Calculated properties

1. Pd14InGa (P4/mmm): r2SCAN real part of the dielectric function at 633 nm -13, ε2 at 633 nm 19
2. Zr3Si (Pnma, #62): r2SCAN real part of the dielectric function at 633 nm 0.81, ε2 at 633 nm 21
3. AuZn3 (Pm-3n): r2SCAN real part of the dielectric function at 633 nm -6.6, ε2 at 633 nm 37
4. RuCoMgP2 (I-4m2, #119): r2SCAN real part of the dielectric function at 633 nm 9.3, ε2 at 633 nm 29